Simulation summary

At the r2SCAN+rVV10 level, Ba4Te3 (R-3m) shows a layer strain when freed of -1.0 %, a layer spacing in the crystal of 16.22 Å and a shortest contact between layers of 4.92 Å.
According to r2SCAN+rVV10, TaBTe (R-3m) has a layer strain when freed of 0.0 %, a layer spacing in the crystal of 10.60 Å and a shortest contact between layers of 4.03 Å.